monoclinic Li1 Na1 S2 Zn1 (C2/c, monoclinic) / DFT (PBEsol) / ε<sub>s</sub>: 7.1
monoclinic Mg1 Te4 Y2 (C2/m, monoclinic), 300 K / r²SCAN+rVV10 / median phonon MFP for thermal transport: 27 nm / median velocity of the phonons responsible for heat conduction: 1.8 km/s / median phonon scattering time for heat-carrying modes: 14 ps